Au3Ge2 (space group P-1)
functional: DFT-r2SCAN
5d orbital population per Au atom (occupied states): 9.6
band center ε_5d − EF of occupied Au states: -4.81 eV
4s orbital population per Ge atom (occupied states): 1.7
band center ε_4s − EF of occupied Ge states: -8.44 eV
4p orbital population per Ge atom (occupied states): 2.8
band center ε_4p − EF of occupied Ge states: -4.04 eV

Al4Au4Ca3 (space group Immm)
functional: DFT-r2SCAN
5d orbital population per Au atom (occupied states): 9.7
band center ε_5d − EF of occupied Au states: -5.38 eV
3p orbital population per Al atom (occupied states): 2.6
band center ε_3p − EF of occupied Al states: -3.15 eV